Q: What does DFT (PBEsol) give for RuNi3Si4 [R3]?
A: The cell volume (hexagonal axes, Z = 3) is 278.2 Å³.

Q: What does PET-MAD-S 1.6 (machine-learned potential) give for monoclinic MgCdZnTe2Se [C2, no. 5]?
A: The cell volume (24 atoms) is 721.8 Å³.

Q: What does r2SCAN meta-GGA give for MnIn2Ga8HfF36 [C2]?
A: The cell volume is 1212 Å³ and the number of atoms in the cell is 96.

Task: estimate the optB88-vdW result for zinc-blende magnesium selenide.
Answer: cell volume 216.7 Å³ and number of formula units Z 4

Q: What does DFT (PBEsol) give for orthorhombic CrCo [Pmma, no. 51]?
A: The cell volume is 42.02 Å³ and the number of formula units Z is 2.

Task: estimate the HSEsol result for tetragonal K2MgSiSe4 [I-42m, no. 121].
Answer: cell volume (16 atoms) 413.3 Å³

Task: estimate the r2SCAN+D3(BJ) result for triclinic C10H5ClSe3 [P-1, no. 2].
Answer: cell volume 532.6 Å³, number of atoms in the cell 38 and volume per atom 14.02 Å³

Task: estimate the optB86b-vdW result for CdSnI4 [Pmma].
Answer: cell volume (Z = 2) 469.3 Å³